Simulation summary

compound, space group, functional, formation energy [eV/atom]
SrPt2Au4, I4/mmm, r2SCAN meta-GGA, -0.4